C14 Laves phase NbFe2 in P63/mmc | PBE0 | unit cell volume 171.7 Å³ | number of formula units Z 4
Sr4SnO5 in #11 | DFT (r2SCAN) | volume of the conventional unit cell 1379 Å³ | number of atoms in the cell 80
Li4BiSe2I3 in #164 | r2SCAN+D4 | unit cell volume 528.8 Å³ | number of formula units Z 2
Ca6MgCd3Al2 in #107 | DFT (r2SCAN) | volume of the unit cell 660.5 Å³ | number of formula units Z 2
OsInGa2 in #136 | r2SCAN+rVV10 | unit cell volume 303.4 Å³ | number of atoms in the cell 16
Cu2TeSe3 in #9 | HSE06+D3 | volume of the conventional unit cell 521.0 Å³ | number of atoms in the cell 24
Hf3Zr3As3P2N in #8 | DFT (r2SCAN) | unit cell volume (Z = 2) 430.9 Å³
RbNbO3 in #160 | DFT-PBEsol | unit cell volume (hexagonal axes, Z = 3) 201.2 Å³
Rb2Ag2HfS4 in #21 | DFT (r2SCAN) | unit cell volume (18 atoms) 498.6 Å³ | volume per atom 27.70 Å³
In4Se3S in P3m1 | MACE-MPA-0+D3(BJ) (machine-learned potential) | conventional cell volume 235.8 Å³ | number of formula units Z 1 | volume per atom 29.48 Å³
Nb2CN in #123 | PET-OMat-S (machine-learned potential) | unit-cell volume (4 atoms) 45.00 Å³
YAl2BN4 in #38 | PBE+D3(BJ) | volume of the conventional unit cell (Z = 4) 436.6 Å³ | volume per atom 13.64 Å³